Computed values

Compound	Symmetry	Method	Result
IrRu$_{2}$	#164	CHGNet 0.3.0 (machine-learned potential)	unit cell volume 42.59 Å³; number of atoms in the cell 3
Al$_{2}$GaMgSr	#44	r2SCAN	unit cell volume 228.2 Å³; number of formula units Z 2
NbInS$_{2}$	#187	r2SCAN	unit cell volume (Z = 1) 80.64 Å³
MgKRbGeO$_{4}$	#82	r2SCAN+D3(BJ)-ATM	unit cell volume (Z = 2) 255.9 Å³; volume per atom 15.99 Å³
Ir$_{2}$Ru	#164	optB88-vdW	unit cell volume 43.13 Å³; number of atoms in the cell 3; volume per atom 14.38 Å³
Ti$_{2}$HfZrO$_{8}$	#3	PBE+U	unit cell volume 159.5 Å³; number of formula units Z 1; volume per atom 13.29 Å³
ZnCdTe$_{2}$	#160	PBEsol	unit cell volume (hexagonal axes) 372.5 Å³; number of formula units Z 3; volume per atom 31.04 Å³
half-Heusler MgLiN	-	HSE06	unit cell volume 121.2 Å³; number of atoms in the cell 12
ε-Ag3Sn	Pmmn	r2SCAN+rVV10	unit cell volume (8 atoms) 147.6 Å³
KCo2S2	I4/mmm	r2SCAN	unit cell volume 184.4 Å³; number of atoms in the cell 10
CuLiS	#131	r2SCAN+rVV10	unit cell volume 101.2 Å³; number of formula units Z 2
Al$_{3}$Hf$_{3}$C$_{5}$	#194	PBE	unit cell volume (Z = 2) 263.7 Å³
NbSiC$_{2}$	#186	PBEsol	unit cell volume 97.14 Å³; number of atoms in the cell 8; volume per atom 12.14 Å³
TaAs	#109	PBEsol	unit cell volume (Z = 4) 136.8 Å³
Co$_{6}$Mn	#63	MEAM (force field)	unit cell volume 320.1 Å³; number of formula units Z 4; volume per atom 11.43 Å³
AlScPo$_{3}$	#40	r2SCAN+rVV10	unit cell volume 713.2 Å³; number of atoms in the cell 20; volume per atom 35.66 Å³